First-principles data

HfNbFe₄ (space group F4̄3m) | SevenNet-0 (machine-learned potential) | unit cell volume (24 atoms) 331.4 Å³ | volume per atom 13.81 Å³
monostrontium ruthenate (space group C2/m) | DFT-r2SCAN | volume of the conventional unit cell 771.6 Å³ | number of atoms in the cell 60 | volume per atom 12.86 Å³
In₂AuSb₃ (space group Imm2) | PET-OMat-S (machine-learned potential) | unit cell volume 411.5 Å³ | number of atoms in the cell 12
YLuO₃ (space group P3m1) | DFT-PBEsol | cell volume V 63.56 Å³ | number of formula units Z 1
HfCoZn (space group Cmcm) | DFT-r2SCAN | volume of the unit cell 177.7 Å³ | number of formula units Z 4
Ni₅Ge₃ (space group C2/c) | revTPSS | unit cell volume 380.8 Å³ | number of atoms in the cell 32
gamma-lithium iodate | DFT-r2SCAN | cell volume 285.0 Å³ | number of atoms in the cell 20
Nb₃Ag (space group Pm3̄n) | DFT-PBEsol | cell volume (8 atoms) 139.0 Å³
InB₃N₄ (space group Imm2) | PBE+D3(BJ) | unit cell volume 182.5 Å³ | number of atoms in the cell 16
Ca₃Ag₃SbPAs (space group P6̄) | PET-OMAD-S+D3(BJ) (machine-learned potential) | unit cell volume 180.8 Å³ | number of atoms in the cell 9
ZrAg₅ (space group P4/mmm) | vdW-DF2 | unit cell volume (Z = 1) 123.8 Å³ | volume per atom 20.64 Å³
BaPbS₂ (space group P4/mmm) | r2SCAN+rVV10 | cell volume 117.8 Å³ | number of formula units Z 1
Cu₂HgCl₄ (space group P4̄2m) | DFT-HSE06 | unit cell volume (7 atoms) 175.2 Å³
Hf₅Zn (space group P4/mmm) | MS-PBEl | unit-cell volume 123.7 Å³ | number of formula units Z 1
SnSeO₅ (space group C2/c) | DFT-r2SCAN | unit cell volume 402.5 Å³ | number of formula units Z 4 | volume per atom 14.38 Å³
Li₇W₅O₁₆ (space group Cm) | DFT-r2SCAN | unit cell volume (56 atoms) 567.8 Å³
BaPt₄Cu (space group P6̄m2) | DFT-r2SCAN | unit cell volume 112.7 Å³ | number of atoms in the cell 6 | volume per atom 18.78 Å³
SrAl₂ZrO₆ (space group R32) | DFT-PBEsol | volume of the unit cell (hexagonal axes) 303.7 Å³ | number of formula units Z 3 | volume per atom 10.12 Å³
ZnS (space group Pm-3m) | PET-OMAD-S (machine-learned potential) | cell volume (Z = 1) 30.72 Å³ | volume per atom 15.36 Å³
ZrTaC₂ (space group P4/mmm) | PET-OMAD-S (machine-learned potential) | cell volume (Z = 1) 46.82 Å³
NdPtSi (space group I41md) | DFT-r2SCAN | volume of the conventional unit cell (Z = 4) 256.0 Å³
Lu₅In₃ (space group P6₃/mcm) | PET-OMATPES (a learned potential that was trained on r2SCAN), at its own relaxed structure and not DFT's | conventional cell volume (Z = 2) 429.9 Å³
MgHgZnS₃ (space group P3m1) | PET-OMAD-S+D3(BJ) (machine-learned potential) | conventional cell volume (6 atoms) 129.6 Å³ | volume per atom 21.59 Å³
S2Br2 (space group Aea2) | r2SCAN+rVV10 | volume of the unit cell 456.8 Å³ | number of atoms in the cell 16
PtPbBiO₆ (space group P312) | DFT-r2SCAN | unit cell volume (9 atoms) 125.6 Å³ | volume per atom 13.95 Å³
ThGa₂ (space group I4₁/amd) | DFT-r2SCAN | conventional cell volume 266.0 Å³ | number of atoms in the cell 12
cadmium(II) selenide (space group Fm3̄m) | PET-OMAD-S (machine-learned potential) | cell volume (8 atoms) 178.5 Å³ | volume per atom 22.31 Å³
PbGe (space group F-43m) | DFT-PBEsol | volume of the conventional unit cell (Z = 4) 255.8 Å³
Hf₂ZrW₃N₆ (space group P3) | DFT-PBEsol | unit cell volume (12 atoms) 135.9 Å³
Pt₆Ni₅Al (space group C2/m) | DFT-PBEsol | cell volume 312.4 Å³ | number of formula units Z 2
Na₈SF₆ (space group R3̄) | DFT-PBEsol | unit cell volume (hexagonal axes, 45 atoms) 714.8 Å³ | volume per atom 15.88 Å³
SnGe (space group P6₃/mmc) | PET-MAD-S 1.6 (machine-learned potential) | volume of the unit cell 98.17 Å³ | number of formula units Z 2 | volume per atom 24.54 Å³